DFT results

According to DFT-r2SCAN, Ta₃GaC (Cmcm) has a reflectance (450 nm) of 46 %, a reflectance (550 nm) of 51 %, a reflectance (633 nm) of 54 % and a reflectance (650 nm) of 55 %.